Computed values

According to r2SCAN meta-GGA, NpYNa2O6 in P2_1/c has an energy difference between the first and second conduction bands of 0.00 eV, an effective hole mass of 4.0 m0, a m_dh* of 8.2 m0, a N_V (300 K) of 5.9e+20 cm⁻³ and an energy offset between the first and second valence bands of 0.00 eV.